compound & symmetry & method & result \\
\hline
Ba3SiO5 & P-43m & r2SCAN & nearest neighbours (Si–O) 1.64 Å; nearest neighbours (Ba–O) 2.71 Å \\
Pd-Ag-Au compound PdAg$_2$Au & F$\bar{4}$3m & r2SCAN & nearest neighbours (Ag–Ag) 2.79 Å; nearest neighbours (Pd–Ag) 2.79 Å; nearest neighbours (Pd–Au) 2.79 Å \\